Simulation summary

| crystal | space group | case | experiment | method | remark | result |
|---|---|---|---|---|---|---|
| Hf7 Pt3 | P6₃mc | - | - | r²SCAN | - | volume per atom 21 Å^3/atom |
| Ag1 Ni7 | Fm-3m | - | - | MACE-MPA-0 (machine-learned potential) | - | Hill-averaged shear modulus G_H 79.30 GPa; modulus of elasticity (Hill average) 208.3 GPa; elastic constant C11 244.5 GPa; elastic constant C12 156.7 GPa; elastic constant C44 117.8 GPa; VRH Poisson's ratio 0.313 |
| Co2 Pt1 Ti6 | Immm | - | - | r²SCAN | - | plasma frequency 1.70 eV; RMS Fermi velocity 1.39 ×10⁵ m/s; ρ·λ 26.3 ×10⁻¹⁶ Ω m²; lowest plasma frequency ω_p 1.24 eV; largest intraband plasma frequency 2.11 eV; resistivity–mean free path product along the best axis 19.6 ×10⁻¹⁶ Ω m² |
| Cd1 Mg1 Se2 | P3m1 | Cd antisite on the Se site (CdSe), lattice site 1a (0 0 0.63), growth environment most favourable for its incorporation | - | r²SCAN+rVV10 with HSE06 band edges | - | E_form at the VBM (q = +2) -0.76 eV; E_form at the VBM (q = +1) 0.80 eV; E_form at the VBM (q = 0) 2.52 eV; E_form at the VBM (q = -1) 5.22 eV; E_form at the VBM (q = -2) 8.05 eV |
| As5 Ga4 In4 P3 | Pm | neutral As antisite on the In site (AsIn) (site 4 of 4), 32-atom simulation cell, with respect to the elemental phases | - | SevenNet-l3i5 (machine-learned potential) | - | E_f 0.9 eV |
| Fd-3m C(100) on Fm-3m Rh(100) | - | - | - | r²SCAN+rVV10 | this method missed its lab check | film-normal component of the film material's bulk static dielectric tensor 5.79; ion-clamped dielectric constant of the film's bulk crystal perpendicular to the film plane 5.79 |
| Ni5 Sr1 Zn7 | Imm2 | - | - | r²SCAN | - | electronic DOS at the Fermi energy 0.39 per eV per atom |
| B2 Co1 Mo2 | Immm | - | - | r²SCAN | - | C11 558 GPa; C12 221 GPa; C13 226 GPa; C22 590 GPa; C23 160 GPa; C33 581 GPa |
| BaSnGe | P3m1 | - | - | r²SCAN | - | electric field gradient V_zz at Ge -4.50 ×10²¹ V/m²; (V_xx − V_yy)/V_zz at the Ge site 0.00; modulus of the germanium nuclear quadrupole coupling e²Qq/h 21.3 MHz; highest-frequency Ge NQR line 3.55 MHz |
| K2GeSe3 | P-1 | Sb on Ge's site | - | DD-RSH-CAM | - | E(1+/0) - E_VBM 2.00 eV; E_CBM - E(1+/0) 1.64 eV; E(0/1−) - E_VBM 2.16 eV; E_CBM - E(0/1−) 1.48 eV |
| Cu2Ta4O11 | C2/c | (10-1) surface | - | r²SCAN | - | valence band maximum below the vacuum level 5.3 eV |
| Mn1 Pt1 Zn2 | I4/mmm | pressure: 3 GPa | - | GGA-PBEsol | - | calculated bandgap 0.0 eV |
| platinum(111) on top of hexagonal molybdenum ditelluride (0001), coincidence cell 2 | - | - | - | r²SCAN+rVV10 | this method failed a lab check: work of separation | interface separation energy 1.36 J/m² |
| FeCo6Ni5 | Immm | - | - | r²SCAN | - | average Bader charge of Fe 0.35 e; average Bader charge of Co 0.09 e; average Bader charge of Ni -0.18 e |
| elemental manganese | R3c | - | Mn (I-43m): shear modulus 79.43 GPa, Young's modulus 197.7 GPa (polycrystal, 298 K), bulk modulus 118 GPa (293 K); Mn (bcc): density 7.43 g/cm³ (293 K); Mn (α, complex cubic, I-43m): Poisson's ratio 0.24 | r²SCAN | - | elastic shear modulus 50.9 GPa; Young's modulus 122 GPa; Poisson's ratio 0.19; ρ 6.38 g/cm^3; K 66.3 GPa; universal anisotropy index (5G_V/G_R + K_V/K_R − 6) 0.93 |
| GdVO4 | I41/amd | neutral V vacancy, V-rich | - | r²SCAN | - | unrelaxed formation energy E_f 17.49 eV; total magnetic moment change ΔM 1 Bohr magnetons |
| Br2 Np1 Se2 | C2/m | - | - | r²SCAN+rVV10 | - | formation enthalpy -1.3 eV atom⁻¹ |
| ScHf4Zr3 | Pmm2 | - | - | r²SCAN | - | C44 53.7 GPa; C55 39.8 GPa; C66 60.5 GPa |
| As3 Ga8 N4 Sb1 | P3m1 | - | - | r²SCAN | - | density of states N(E) averaged over approximately E_F ± 0.4 eV 0.142 states/eV per atom |
| a-Si₀.₇Y₀.₃O₁.₁₃N₀.₄₈ on a gallium nitride substrate | - | - | - | r²SCAN with hybrid band edges | a learned potential made the glass; this method failed a lab check: barrier for electrons | conduction-band offset ΔE_c (Si₀.₇Y₀.₃O₁.₁₃N₀.₄₈ relative to GaN) 2.838 eV |
| Fe4 Os1 | Fmmm | double counting: fixed, kelvin: 600 | - | r²SCAN+DMFT at 600 K with a fixed double counting, paramagnetic | - | E_g (DMFT, paramagnetic) 0.0 eV |
| Cu3 Mg5 | P4/mmm | - | - | r²SCAN | - | ratio of absorption cross-section to particle volume for a small sphere suspended in water at wavelengths of 400 to 700 nm 10 μm²/μm³; ratio of absorption cross-section to particle volume for a small sphere suspended in water at wavelengths of 700 to 1350 nm 3.0 μm²/μm³ |
| Cr1 Mo1 Ti1 | Imma | - | - | PBEsol+SOC | - | density of states N(E) averaged over approximately E_F ± 0.2 eV 0.606 states/eV per atom |
| Be1 F6 Pb1 | P-1 | - | - | r²SCAN | - | net spin moment 0.0 μB/atom |
| Ca1 P2 Rh2 | I4/mmm | - | - | r²SCAN | - | plasma frequency along the a axis 2.4 eV; ω_p (E ∥ c) 3.9 eV |
| Ti3NbIr2 | Cmmm | - | - | r²SCAN | - | volume per atom 15 Å^3/atom |
| As1 C1 Hf3 | Cmcm | - | - | r²SCAN | - | electric field gradient V_zz at C -0.53 ×10²¹ V/m²; (V_xx − V_yy)/V_zz at the C site 0.06; electric field gradient V_zz at As -7.65 ×10²¹ V/m²; (V_xx − V_yy)/V_zz at the As site 0.12; modulus of the arsenic nuclear quadrupole coupling e²Qq/h 57.5 MHz; highest-frequency As NQR line 28.8 MHz |
| La₂Pd₂O₅(111) on top of silica(100) [I-42d] | - | - | - | r²SCAN+rVV10 | - | shortest interfacial contact distance 1.61 angstrom |
| ZnCdSe (Zn content 37.5%)/Hg₀.₃₁₂₅Zn₀.₂₅Cd₀.₄₃₇₅Se₀.₈₇₅Te₀.₁₂₅, coherently strained to (001)-oriented InP | - | - | - | HSE06 with spin–orbit coupling | - | conduction-band edge of Hg₀.₃₁₂₅Zn₀.₂₅Cd₀.₄₃₇₅Se₀.₈₇₅Te₀.₁₂₅ above that of Zn₀.₃₇₅Cd₀.₆₂₅Se -0.421 eV; valence-band edge of Zn₀.₃₇₅Cd₀.₆₂₅Se above that of Hg₀.₃₁₂₅Zn₀.₂₅Cd₀.₄₃₇₅Se₀.₈₇₅Te₀.₁₂₅ -0.402 eV; calculated energy gap of Zn₀.₃₇₅Cd₀.₆₂₅Se 1.62 eV; calculated energy gap of Hg₀.₃₁₂₅Zn₀.₂₅Cd₀.₄₃₇₅Se₀.₈₇₅Te₀.₁₂₅ 0.795 eV |
| Li2 O4 Rb2 Si1 | P-1 | - | - | r²SCAN | - | elastic shear modulus 26.1 GPa; Young's modulus 67.1 GPa; Poisson's ratio 0.28; ρ 3.60 g/cm^3; K 50.1 GPa; universal anisotropy index (5G_V/G_R + K_V/K_R − 6) 1.3 |
| Ir3 La4 | I-43d | - | - | r²SCAN | - | average Bader charge of La 1.35 e; average Bader charge of Ir -1.80 e |
| O1 Ti3 | Cmmm | - | - | r²SCAN | - | interband imaginary permittivity ε″ at 0.5 eV 49; interband imaginary permittivity ε″ at 0.75 eV 36; interband imaginary permittivity ε″ at 1 eV 27; interband imaginary permittivity ε″ at 1.25 eV 27; interband imaginary permittivity ε″ at 1.5 eV 31; interband imaginary permittivity ε″ at 2 eV 24 |